AgAlGeS4 in I-4, No. 82, +2% uniaxial deformation along [001]; HSE06+BSE; binding energy of the lowest direct exciton 0.428 eV; reflectance at 589 nm 19.76 %; refractive index at 589 nm 2.600